{"compound": "Ni2Pt7 (10-10)", "space_group": "P-31m", "system": "terminated by NiPt2 over 3 Pt", "method": "r²SCAN", "surface energy γ [J/m²]": 2.15}
{"compound": "Al2SbAs", "space_group": "I-42d", "system": "(101) surface, ending in half a plane of Al over As", "method": "r²SCAN+rVV10", "surface energy γ [J/m²]": 1.22}
{"compound": "Zn8GaTi7F48 (0001)", "space_group": "R-3", "method": "r²SCAN", "surface energy γ [J/m²]": 0.42}
{"compound": "Sc2Al (11-20)", "space_group": "P63/mmc", "system": "terminated by Sc2Al over Sc2Al", "method": "r²SCAN", "surface energy γ [J/m²]": 1.28}